| formula | symmetry | theory | unit-cell volume (Z = 2) [Å³] |
|---|---|---|---|
| Be5O2N2 | P63/mmc, hexagonal | GGA-PBE | 126.0 |